Simulation summary

Ta3NbW2Ru2 in Pmm2 / optB88-vdW / DOS near EF (about ±0.4 eV) 0.562 states/eV per atom
V8Pd in I4/mmm / r2SCAN+SOC / DOS near EF (about ±0.4 eV) 1.081 states/eV per atom
Al3Pd2Sc3Si in #157, neutral missing scandium atom (v_{Sc}), supercell of 54 atoms / DFT-PBEsol / DOS near EF (about ±0.4 eV) 0.469 states/eV per atom
RaAs3 in C2/m, K substituting for Ra, 1 in 8 / DFT-HSE06 / DOS near EF (about ±0.4 eV) 0.101 states/eV per atom
AlRu2Nb in #123 / revTPSS / DOS near EF (about ±0.4 eV) 0.216 states/eV per atom
OsO2Cl2, iodine-for-chlorine substitution (I_{Cl}) in a sheet, substituted fraction x = 1/8 / DFT-r2SCAN (remark: doubtful: the cells may be in different spin or electronic states, so their differences needn't come from the stated change) / DOS near EF (about ±0.4 eV) 0.545 states/eV per atom / total magnetization of the cell 3.575 Bohr magnetons
Ga2CaSr2Ge2 in #71 / vdW-DF / DOS near EF (about ±0.4 eV) 0.299 states/eV per atom
LuLa6Se8 in #225 / DFT-PBEsol / DOS near EF (about ±0.4 eV) 0.484 states/eV per atom / GH 34.81 GPa / Young's modulus (Voigt–Reuss–Hill average) 88.90 GPa / C11 163.8 GPa / C12 17.72 GPa / C44 20.13 GPa
Al5InP4Sb2 in #156, neutral missing aluminum atom (v_{Al}) (site 1 of 5), supercell of 48 atoms / r2SCAN-L / DOS near EF (about ±0.4 eV) 0.187 states/eV per atom
Ag5Pt4 in #139 / DFT-PBEsol / DOS near EF (about ±0.4 eV) 0.717 states/eV per atom
TiW2Mn in F-43m / DFT-r2SCAN / DOS near EF (about ±0.4 eV) 0.659 states/eV per atom
Ge13C in #119 / DFT-PBEsol / DOS near EF (about ±0.4 eV) 0.105 states/eV per atom